Computed values

AgBr (100) (Fm-3m) grown on Cu2CdGeSe4 (001) (I-42m) by r2SCAN+rVV10 → ideal work of separation (W_sep) 0.63 J m⁻², shortest nearest-neighbor distance across the interface 2.68 Å, interface dipole potential step ΔV 0.01 eV
C (0001) (P63/mmc) grown on KNdS2 (10-14) (R-3m) by r2SCAN+rVV10 (remark: this method failed a lab check: work of separation) → ideal work of separation (W_sep) 0.320 J m⁻²